When CoPd2Te4 [C2/m] is calculated with r2SCAN meta-GGA, the modulus of the Co atomic spin moment with SO coupling is 1.57 Bohr magnetons.
We ran rSCAN on InNO2 [P3_121] and found that its hole effective mass (harmonic mean over directions) is 0.806 m₀.
When substitutional Sn on the As site (SnAs) in orthorhombic silicon diarsenide (4h position, fractional coordinates 0.1, 0.61, 0.5) is calculated with DD-RSH-CAM (remark: further charges may be stable), the (0/-1) acceptor level above the valence band is 0.62 eV and the (0/-1) acceptor level below the conduction band is 0.90 eV.
We ran r2SCAN+rVV10 on Ba2LaInTe4 [P2/m] and found that its electron effective mass m* is 0.46 m₀.
We ran DD-RSH-CAM on H at an interstitial site (H_i) in KLaTe2 [R-3m] and found that its (+1/-1) transition level above the valence band is 1.33 eV and its (+1/-1) transition level below the conduction band is 1.22 eV.
When the (0 1 0) surface plane of Cu3Si (tricopper silicide) [Pmmn] (outermost layer half a plane of CuSi, subsurface 2 Cu) is calculated with r2SCAN meta-GGA, the γ_surf is 1.47 J/m2.
We ran r2SCAN meta-GGA on GaVO4 (gallium vanadate) [C2/m] and found that its elastic constant C44 is 58.9 GPa, its elastic constant C55 is 63.6 GPa, its elastic constant C66 is 72.8 GPa, its elastic constant C15 is 0.0 GPa, its elastic constant C25 is -3.0 GPa and its elastic constant C35 is 11.4 GPa.
We ran r2SCAN+rVV10 with HSE06 band edges on I41/a NbO2(100) on Pnma GeS(100) and found that its VBO (NbO2 relative to GeS) is 0.23 eV and its CBO (NbO2 relative to GeS) is 0.06 eV.